{"formula": "Na3Tl3VCl8", "sg": "R-3m", "xc": "r2SCAN+U+rVV10", "Curie-Weiss temperature θCW [K]": -0.99}
{"formula": "KGdBeF6", "sg": "P21/m", "xc": "r2SCAN", "Curie-Weiss temperature θCW [K]": -0.28}